La3SnO3 (C2/m) | r2SCAN (remark: has imaginary modes; without LO-TO splitting) | ω_max(Γ) 460 cm⁻¹
Ba2CePtO6 (Fm-3m, #225) | r2SCAN | phonon free energy at 50 K 52 meV/atom | phonon free energy at 100 K 50 meV/atom | phonon free energy at 200 K 36 meV/atom | phonon free energy at 298 K 13 meV/atom | phonon free energy at 600 K -95 meV/atom | phonon free energy at 1000 K -294 meV/atom
IrPtGe2 (P21/m, #11) | r2SCAN | absorptive part of the interband relative permittivity at 3 eV 17 | absorptive part of the interband relative permittivity at 5 eV 12
La3CrC3 (Cmcm, #63) | r2SCAN | absorptive part of the interband relative permittivity at 0.5 eV 11 | absorptive part of the interband relative permittivity at 0.75 eV 13 | absorptive part of the interband relative permittivity at 1 eV 13 | absorptive part of the interband relative permittivity at 1.25 eV 14 | absorptive part of the interband relative permittivity at 1.5 eV 14 | absorptive part of the interband relative permittivity at 2 eV 13
AgC4N3 (Ima2), Pt substituting for Ag, 1 in 6 | HSE06+D3(BJ) | calculated E_gap (HOMO-LUMO) 1.975 eV | total spin magnetic moment of the cell 1 μB | maximum atom-resolved spin moment 0.409 μB
CrRh5Ir2 (I4/mmm, #139) | r2SCAN | Fermi-level density of states g(EF) in the presence of SOC 0.94 per eV per atom | cohesive energy including spin-orbit coupling 5.40 eV per atom
HoPd2Ge (Pnma) | r2SCAN | Pd–Ge nearest-neighbor distance 2.51 angstrom | Ho–Ge nearest-neighbor distance 2.97 angstrom
a-Si0.89B0.11OxNy (N/(N+O) = 0.62) | r2SCAN (remark: a learned potential made the glass) | total dielectric constant (electronic + ionic) 6.657